DFT results

When tetragonal EuPd2Si2 (I4/mmm, No. 139) is calculated with vdW-DF2 (remark: in its own antiferromagnetic order), the magnetic moment per atom is 0.00 μB per atom.
We ran r²SCAN with HSE06 band edges on V on Ti's site in brookite TiO2 (Pbca) (in the growth that favours it most) and found that its formation energy (charge +1, Fermi level at VBM) is -2.22 eV and its formation energy (charge -1, Fermi level at VBM) is 3.11 eV.
When tetragonal Hf2InZn (P4/mmm, No. 123) is calculated with DFT-r2SCAN, the reflectance at 450 nm is 44 %, the reflectance at 550 nm is 46 %, the reflectance at 633 nm is 50 % and the reflectance at 650 nm is 50 %.
When a B-for-Sn substitution in rutile O2Sn (P42/mnm, No. 136) (optimal growth conditions for forming the defect) is calculated with r²SCAN with HSE06 band edges, the formation energy (charge +3, Fermi level at VBM) is 1.87 eV, the formation energy (charge +2, Fermi level at VBM) is 2.28 eV, the formation energy (charge +1, Fermi level at VBM) is 3.95 eV, the formation energy (charge 0, Fermi level at VBM) is 4.40 eV and the formation energy (charge -1, Fermi level at VBM) is 5.98 eV.
We ran an optimally tuned hybrid with spin-orbit coupling on orthorhombic N4Sr3W (Pmn21, No. 31) and found that its theoretical energy gap is 3.43 eV.
When Dy on ZnTe (001) is calculated with r²SCAN with HSE06 band edges (remark: this method failed a lab check: a barrier's change between two contacts on one III–V crystal; this method failed a lab check: a barrier's change between two nitrides or other such compounds on Si or Ge; 4f levels left out), the electron Schottky barrier is 0.72 eV and the hole Schottky barrier is 1.24 eV.
We ran r²SCAN+U+rVV10 on triclinic Cu2MgO8P2 (P1, No. 1) and found that its largest atomic magnetic moment is 0.76 μ_B, its net magnetization is 0.00 T and its E(lowest non-FM order) − E(FM) is -4 meV per magnetic atom.
We ran DFT-r2SCAN on orthorhombic Ga2Ta3Zr (Fmm2, No. 42) and found that its shear modulus is 116 GPa, its modulus of elasticity is 287 GPa, its Poisson's coefficient ν is 0.23, its theoretical density is 12.2 g/cm3, its bulk modulus −V(∂P/∂V) is 177 GPa and its universal elastic anisotropy index is 0.19.
When cubic P2Sr3 (Ia-3, No. 206) is calculated with r²SCAN+rVV10, the band gap pressure coefficient is 29.3 meV/GPa, the theoretical volume deformation potential of the band gap aV is -1.04 eV, the theoretical dE_g^dir/d ln V is -1.17 eV and the bulk modulus −V(∂P/∂V) is 35.7 GPa.
When cubic CoGa4(100) surface (Im-3m, No. 229) (terminated by a half-occupied layer of Ga over Co) is calculated with DFT-r2SCAN, the displacement of surface gallium atoms away from the middle of the slab is -0.08 Å.
We ran DFT-HSE06 on Ga on Zn's site next to a vacancy of Zn in InGaZnO4 (P2/m) (an ordered alloy) (remark: shallow levels aren't counted) and found that its lowest stable charge state is -1 e.
When monoclinic Ba8Ga2Sr (C2/m, No. 12) is calculated with DFT-r2SCAN, the magnetic moment per atom is 0.15 μB per atom.
When Cs2CeS2Cl2 (I4/mmm) is calculated with r²SCAN+rVV10, the energy above hull (E_hull) is 79 meV per atom, the E_coh per atom is 4.24 eV atom⁻¹ and the theoretical density is 3.67 g/cm3.
We ran DFT-PBEsol on cubic AlCuPt2 (Fm-3m, No. 225) and found that its heat of formation is -0.66 eV atom⁻¹.
When monoclinic Hf2Se4Te6Zr3 (Cm, No. 8) (-1.5% strain applied along the [100] axis) is calculated with rev-vdW-DF2, the theoretical energy gap is 0.00 eV.
When orthorhombic AlGeO5Y (Pbam, No. 55) (biaxially strained by +1.5% in the (010) plane) is calculated with DFT-r2SCAN, the electron band mass is 0.47 mₑ.